LaIr4Ga6 (#187) / r2SCAN meta-GGA / unit cell volume (11 atoms): 184.7 Å³
Sr2SnS4 (#40) / DFT (PBEsol) / volume of the unit cell (28 atoms): 733.3 Å³ / volume per atom: 26.19 Å³
Ta2F (#69) / LAK / unit cell volume (Z = 4): 200.3 Å³ / volume per atom: 16.69 Å³
Ti2NbAl5 (#47) / MS-PBEl / volume of the unit cell (Z = 1): 129.3 Å³
Y8Ge3I8 (P2/m) / r2SCAN+rVV10 / cell volume: 632.1 Å³ / number of atoms in the cell: 19
Mn22CoC6 (#225) / r2SCAN meta-GGA / unit cell volume (116 atoms): 1226 Å³
Hf4Ta2Mo4Pb3 (#123) / r2SCAN meta-GGA / cell volume V (13 atoms): 267.8 Å³
AlB2-type tantalum diboride (#191) / SCAN / unit cell volume (Z = 1): 27.12 Å³
LuAlF6 (#225) / r2SCAN meta-GGA / conventional cell volume: 486.1 Å³ / number of formula units Z: 4
rhombohedral antimony / r2SCAN-L / unit cell volume (hexagonal axes, 6 atoms): 193.8 Å³
Cd3HgSe2S2 (#6) / PET-MAD-S 1.6+D3(BJ) (machine-learned potential) / cell volume: 214.6 Å³ / number of formula units Z: 1
PtS2 (platinum disulfide) (#186) / rev-vdW-DF2 / cell volume: 115.4 Å³ / number of atoms in the cell: 6
NaBiSn2O6 (#146) / HSE06 hybrid DFT / cell volume V (hexagonal axes): 387.1 Å³ / number of atoms in the cell: 30 / volume per atom: 12.90 Å³
wurtzite cadmium oxide / r2SCAN meta-GGA / volume of the conventional unit cell (4 atoms): 65.03 Å³
Hf4Os3Pd (#229) / DFT (PBE) / unit cell volume: 281.3 Å³ / number of formula units Z: 2
MoNi2Al (P4/mmm) / MACE-MPA-0 (machine-learned potential) / volume of the conventional unit cell (Z = 1): 50.06 Å³